Within DFT-PBEsol, Zr2TaIn in P4/mmm, #123 is found to have a volume of 21 Å³/atom.

Y2ZrO5 in Pnma, #62 was studied in HSEsol, where its volume equals 11 Å³/atom.